Simulation summary

With Boltzmann equation in r2SCAN, we obtain for La2InO2 (space group I4/mmm) (remark: without scattering by spins) a ratio of the best direction's lattice thermal conductivity to the worst's at 300 K by the Boltzmann equation in r2SCAN of 3.65, a lattice thermal conductivity in its worst direction at 300 K by the Boltzmann equation in r2SCAN of 1.17 W/(m K) and a mean lattice thermal conductivity at 300 K by the Boltzmann equation in r2SCAN of 3.25 W/(m K).

With Boltzmann equation in r2SCAN+rVV10, we obtain for CdZn4Te5 (space group P3m1) a ratio of the best direction's lattice thermal conductivity to the worst's at 300 K by the Boltzmann equation in r2SCAN of 1.75, a lattice thermal conductivity in its worst direction at 300 K by the Boltzmann equation in r2SCAN of 3.95 W/(m K), a mean width of the phonons, as a share of their frequency, in r2SCAN with dispersion forces at 300 K of 1.3 % and a mean lattice thermal conductivity at 300 K by the Boltzmann equation in r2SCAN of 5.92 W/(m K).

With Boltzmann equation in r2SCAN, we obtain for iron cobaltite (space group #74) (remark: without scattering by spins) a ratio of the best direction's lattice thermal conductivity to the worst's at 300 K by the Boltzmann equation in r2SCAN of 1.17, a lattice thermal conductivity in its worst direction at 300 K by the Boltzmann equation in r2SCAN of 21.89 W/(m K) and a mean lattice thermal conductivity in r2SCAN at 300 K of 23.5 W/(m K).